DFT results

We ran r2SCAN meta-GGA on rhombohedral Ba2HfIrO6 [R-3m, #166] and found that its mean Bader charge on barium atoms is 1.61 e, its mean Bader charge on hafnium atoms is 2.58 e, its mean Bader charge on iridium atoms is 1.70 e and its mean Bader charge on oxygen atoms is -1.25 e. When P-4m2 InGaSb2(100) [zincblende (110)] grown on F-43m BN(110) is calculated with r2SCAN+rVV10 with HSE06 band edges, the hole barrier from the film into the substrate is 2.62 eV and the electron barrier from the substrate into the film is -3.06 eV. When Co3PtCu3 [R3m] is calculated with MS1, the DOS within ~0.2 eV of E_F is 0.621 states/eV per atom, the electron spin polarization in an energy window around E_F is -50.00 % and the highest spin moment of any atom is 1.977 μB. We ran r2SCAN meta-GGA on HfBeB [P-6m2] and found that its ΔE_f is -0.66 eV/atom. When monoclinic As2O3 [P2_1, #4] is calculated with HSE06 hybrid DFT, the calculated energy gap is 4.31 eV. Measurements on As2O3 (phase not stated) find a band gap of 4.0 eV (approximate value). When a neutral Nb monovacancy (VNb) in M-Nb2O5 (Wyckoff 8i, x = 0.4, y = 0, z = 0, niobium-rich growth) is calculated with r2SCAN meta-GGA, the ΔE_f without atomic relaxation is 17.38 eV and the change in total magnetic moment is 3 μB. We ran r2SCAN meta-GGA on B20 RuGe and found that its V_zz at the Ru nucleus is 11.5 ×10²¹ V/m², its Ru quadrupolar asymmetry parameter η_Q is 0.00, its Ru quadrupolar coupling constant C_Q (absolute value) is 127 MHz, its highest Ru NQR frequency is 38.2 MHz, its V_zz at the Ge nucleus is -8.74 ×10²¹ V/m² and its Ge quadrupolar asymmetry parameter η_Q is 0.00. When K8MnGa4Al3O16(OH)4 [P1] is calculated with HSE06 hybrid DFT, the calculated energy gap is 1.99 eV. We ran r2SCAN meta-GGA on tetragonal MgRuNbO6 [P4_2nm, #102] and found that its mean local plus induced spin moment per Ru atom is 2.86 μB. We ran HSE06 hybrid DFT on a C-for-As substitution (CAs) in hexagonal CaGa2As2 [P6_3/mmc, #194] and found that its E(−/0) - E_VBM is 0.00 eV and its E_CBM - E(−/0) is 0.48 eV. We ran r2SCAN meta-GGA on the 121Sb Mössbauer spectrum of BaPd2GeSb [P4/nmm] and found that its Sb IS vs. InSb is 0.84 mm/s, its signed quadrupole coupling constant (QCC) of Sb is -3.80 mm/s, its V_zz at the Sb nucleus is 8.67 ×10²¹ V/m² and its Sb quadrupolar asymmetry parameter η_Q is 0.00. We ran HSE06 hybrid DFT on a neutral As-on-Al antisite defect (AsAl) (next to 4 As) in orthorhombic In3Al3P2As4 [C222, #21] (24-site supercell) and found that its calculated widest band gap in the vicinity of the Fermi level is 0.517 eV and its calculated ε(lowest unoccupied) − ε(highest occupied) is 0.517 eV. We ran GGA-PBEsol on tetragonal Pt5PbP [P4/mmm, #123] and found that its lowest ω_opt(Γ) (< 0 if imaginary) is 39.12 1/cm. We ran GGA-PBEsol on a (10-10) slab of hexagonal YRhZn [P-62m, #189] (12.2 Å thick film) and found that its calculated energy gap is 0.00 eV. We ran r2SCAN meta-GGA on LaNiSn [Pnma] and found that its tin 5s occupation number per atom is 1.3, its DOS-weighted average of E − E_F over occupied Sn 5s states is -7.56 eV, its tin 5p occupation number per atom is 2.9 and its DOS-weighted average of E − E_F over occupied Sn 5p states is -2.39 eV. When an In-for-Si substitution (InSi) in triclinic Fe3Al2Si3 [P-1, #2] (2i site at (0.46, 0.59, 0.65), under the growth conditions most favorable for the defect) is calculated with r2SCAN with HSE06 band edges (remark: further charges may be stable), the defect formation energy at mid-gap is 1.44 eV. When orthorhombic Nb5B6 [Cmmm, #65] is calculated with r2SCAN meta-GGA, the interband imaginary permittivity ε″ at 0.5 eV is 75, the interband imaginary permittivity ε″ at 0.75 eV is 45, the interband imaginary permittivity ε″ at 1 eV is 32, the interband imaginary permittivity ε″ at 1.25 eV is 28, the interband imaginary permittivity ε″ at 1.5 eV is 24 and the interband imaginary permittivity ε″ at 2 eV is 19. We ran r2SCAN meta-GGA on orthorhombic La4ZnGaN [Cmcm, #63] and found that its CIE L* is 78, its CIE a* is -1, its b* is 0.00 and its C*_ab is 1. When Hf4MnSb2 [I4/mcm] is calculated with r2SCAN meta-GGA, the magnitude of the Hf spin magnetic moment with spin-orbit coupling is 0.16 μB and the magnitude of the Mn spin magnetic moment with spin-orbit coupling is 2.11 μB. We ran r2SCAN meta-GGA on tetragonal SrLa2Si2 [P4/mbm, #127] and found that its number of interstitial electrons per formula unit is 0.24. When monoclinic RbSnPSe4 [P2_1/m, #11] is calculated with r2SCAN+rVV10, the selenium 4p occupation number per atom is 4.5 and the mean energy of the filled selenium 4p states measured from the valence band edge is -2.35 eV. When YbTi2Al20 [Fd-3m] is calculated with r2SCAN meta-GGA, the plasma energy ħω_p is 2.77 eV, the root mean square (RMS) electron velocity on the Fermi surface is 3.65 ×10⁵ m/s and the ρ_0 × λ is 26.8 ×10⁻¹⁶ Ω m². When monoclinic KAsS2 [C2/c, #15] (temperature: 300) is calculated with Boltzmann equation in PET-MAD, on a structure that the potential relaxed and DFT didn't, the average fractional linewidth Γ/ω at room temperature from the phonon BTE with an ML potential is 9.01 %. When monoclinic Sr3Rh3P [C2/m, #12] is calculated with r2SCAN meta-GGA, the average volume per atom is 24.4 Å^3/atom. When P6_3/mmc WB2(0001) covered by R-3m Ti8C5(0001) is calculated with r2SCAN+rVV10, the work of interfacial separation is 7.39 J/m^2, the minimum distance across the interface d_min is 2.35 Å and the junction contact potential is -1.62 eV. We ran Eliashberg theory (on r2SCAN's linear response, with PBEsol's spin-orbit correction) on trigonal HgSb2 [P-3m1, #164] and found that its linear specific heat coefficient γ_el (r2SCAN, incl. any SOC correction) is 3.79 mJ/(mol K²), its T_c (anisotropic Eliashberg, r2SCAN, any SOC correction included) is 2.5 K, its λ_ep is 0.80, its isotropic Migdal–Eliashberg critical temperature is 2.5 K, its r2SCAN pairing gap variation over the Fermi surface, with spin-orbit correction if any is 21 % and its London magnetic penetration depth of the defect-free crystal (r2SCAN plus any SOC correction) is 55 nm. We ran HSE06 hybrid DFT on a Ga-for-In substitution (GaIn) (site 1 of 3) in tetragonal In6AlSb7 [I-4m2, #119] (1/12 substitution) and found that its calculated widest band gap in the vicinity of the Fermi level is 0.503 eV and its calculated ε(lowest unoccupied) − ε(highest occupied) is 0.503 eV. When orthorhombic Al3BP3As [Pmm2, #25] (+1.5% equibiaxial strain in (001)) is calculated with r2SCAN meta-GGA, the lowest ω_opt(Γ) (< 0 if imaginary) is 105.2 1/cm. We ran r2SCAN meta-GGA on MgAg3In3 [R-3] and found that its elastic constant C15 is 2.4 GPa. When tetragonal NbCo8 [I4/mmm, #139] is calculated with r2SCAN meta-GGA, the mean interband ε″ (800–2500 nm) is 52. We ran r2SCAN meta-GGA on orthorhombic NiRh3Ge [Cmcm, #63] and found that its ΔE_f is -0.24 eV/atom. We ran r2SCAN+rVV10 on orthorhombic CsGdZnTe3 [Cmcm, #63] and found that its net magnetization is 0.00 μ_B/atom.